Simulation summary

Sr5Cd (P4/mmm); HSE06; unit-cell volume: 294.1 Å³; number of atoms in the cell: 6; volume per atom: 49.01 Å³
Mg2PdSn2 (I41/amd); PET-OMAD-S (machine-learned potential); unit-cell volume: 426.3 Å³; number of atoms in the cell: 20
tetragonal CeC2 (I4/mmm); optB86b-vdW; unit-cell volume (Z = 2): 88.32 Å³
ErIrH6 (R-3m); r²SCAN; unit-cell volume (hexagonal axes, Z = 3): 194.6 Å³
Cs4Ca2Cl4I3Br (Amm2); HSE06; unit-cell volume: 1155 Å³; number of formula units Z: 2
Li4PCl (I41/a); r²SCAN+rVV10; unit-cell volume: 419.8 Å³; number of formula units Z: 4
Hf4TiS2Se8 (P3m1); r²SCAN+D3(BJ); unit-cell volume: 359.7 Å³; number of formula units Z: 1; volume per atom: 23.98 Å³
monoclinic Y2O3 (C2/m); PBE; unit-cell volume (30 atoms): 419.1 Å³
Ga2Al2SbPAs2 (Aem2); PET-OMat-S (machine-learned potential); unit-cell volume: 780.8 Å³; number of formula units Z: 4
nickel diphosphate (Ni2P2O7) (C2/m); r²SCAN; unit-cell volume (22 atoms): 229.0 Å³
Cs2SrPa2O7 (I4/mmm); r²SCAN; unit-cell volume: 462.7 Å³; number of formula units Z: 2
Y2PdGa10 (I4/mmm); r²SCAN; unit-cell volume (26 atoms): 488.3 Å³
Mg2HfO4 (Fd-3m); r²SCAN; unit-cell volume: 636.7 Å³; number of atoms in the cell: 56
Zr10Sn3Bi3 (P-62m); r²SCAN; unit-cell volume: 372.5 Å³; number of atoms in the cell: 16
LuBiTi2O7 (Ima2); r²SCAN+U; unit-cell volume (44 atoms): 537.2 Å³; volume per atom: 12.21 Å³
Na2Ga (I4/mcm); PBE; unit-cell volume (Z = 4): 334.0 Å³
zirconium monosulfide (ZrS) (P-62m); BLYP; unit-cell volume (Z = 3): 126.3 Å³
manganese distannide (MnSn2) (I4/mmm); LDA (remark: not the ground state); unit-cell volume (Z = 2): 122.0 Å³
Mo3GaC2 (P63/mmc); PBEsol; unit-cell volume: 145.8 Å³; number of atoms in the cell: 12
Y4InSe2S (I4/mmm); MS0; unit-cell volume (16 atoms): 397.0 Å³
LiBiO2 (C2/c); r²SCAN; unit-cell volume: 474.9 Å³; number of atoms in the cell: 32; volume per atom: 14.84 Å³
LiHf3NiPt2AlSn2 (Imm2); PBEsol; unit-cell volume: 360.2 Å³; number of formula units Z: 2
W3TiS6Te2 (Imm2); rVV10; unit-cell volume: 500.3 Å³; number of formula units Z: 2
PtRhCu10 (C2/m); N12; unit-cell volume: 290.7 Å³; number of atoms in the cell: 24